First-principles data

When Pd4Ag3Sn (space group I4/mmm) is calculated with DFT-r2SCAN, the R(450 nm) is 53 %, the R(550 nm) is 57 %, the R(633 nm) is 60 % and the R(650 nm) is 61 %.

When Y10Si3Sb3 (space group P-62m) is calculated with DFT-r2SCAN, the R(450 nm) is 43 %, the R(550 nm) is 39 %, the R(633 nm) is 45 % and the R(650 nm) is 45 %.

When La2Ni9Al16 (space group Immm) is calculated with DFT-r2SCAN, the R(450 nm) is 51 %, the R(550 nm) is 50 %, the R(633 nm) is 51 % and the R(650 nm) is 51 %.

When NbRu2Au (space group P4/mmm) is calculated with DFT-r2SCAN, the R(450 nm) is 65 %, the R(550 nm) is 66 %, the R(633 nm) is 66 % and the R(650 nm) is 66 %.

We ran DFT-r2SCAN on V3Ru (space group Immm) and found that its R(450 nm) is 60 %, its R(550 nm) is 61 %, its R(633 nm) is 62 % and its R(650 nm) is 62 %.

When Y2PtCu3Al4 (space group P-4m2) is calculated with DFT-r2SCAN, the R(450 nm) is 42 %, the R(550 nm) is 55 %, the R(633 nm) is 68 % and the R(650 nm) is 69 %.

We ran DFT-r2SCAN on Ba21Al40 (space group P31m) and found that its R(450 nm) is 55 %, its R(550 nm) is 54 %, its R(633 nm) is 54 % and its R(650 nm) is 54 %.

When La2Pd3PtAl2 (space group P3m1) is calculated with DFT-r2SCAN, the R(450 nm) is 40 %, the R(550 nm) is 42 %, the R(633 nm) is 51 % and the R(650 nm) is 53 %.

We ran r²SCAN+rVV10 on BaCu2BiSb (space group P4/nmm) and found that its R(450 nm) is 49 %, its R(550 nm) is 43 %, its R(633 nm) is 38 % and its R(650 nm) is 37 %.

We ran DFT-r2SCAN on Ca2Pt6B (space group Fm-3m) and found that its R(450 nm) is 57 %, its R(550 nm) is 58 %, its R(633 nm) is 63 % and its R(650 nm) is 63 %.

We ran DFT-r2SCAN on Ca2RhPd3Sn4 (space group P-4m2) and found that its R(450 nm) is 48 %, its R(550 nm) is 61 %, its R(633 nm) is 69 % and its R(650 nm) is 69 %.

We ran DFT-r2SCAN on HfMoGe (space group Pnma) and found that its R(450 nm) is 50 %, its R(550 nm) is 52 %, its R(633 nm) is 51 % and its R(650 nm) is 51 %.

We ran DFT-r2SCAN on La3Cd2As6 (space group C2/m) and found that its R(450 nm) is 41 %, its R(550 nm) is 40 %, its R(633 nm) is 36 % and its R(650 nm) is 36 %.

We ran DFT-r2SCAN on GdCr2Si2 (space group I4/mmm) and found that its R(450 nm) is 44 %, its R(550 nm) is 49 %, its R(633 nm) is 52 % and its R(650 nm) is 51 %.

We ran DFT-r2SCAN on LaMg2Ag2Sn2 (space group R-3m) and found that its R(450 nm) is 55 %, its R(550 nm) is 49 %, its R(633 nm) is 49 % and its R(650 nm) is 49 %.

We ran DFT-r2SCAN on Ir4GeSi3 (space group Pm) and found that its R(450 nm) is 43 %, its R(550 nm) is 37 %, its R(633 nm) is 33 % and its R(650 nm) is 33 %.